Within PBE+U, F9K3MnZn2 (P63/mmc, no. 194) (remark: another spin order may be lower) is found to have a M_tot of 5.00 μB per formula unit.
Within r2SCAN+U, LiNiCoF5 (C2/c) is found to have a M_tot of 0.00 μB per formula unit.